Simulation summary

LiRh [Pm3̄m, no. 221]
functional: GGA-PBE
ρ: 7.37 g/cc
E_coh: 3.62 eV per atom
N(E_F): 1.20 per eV per atom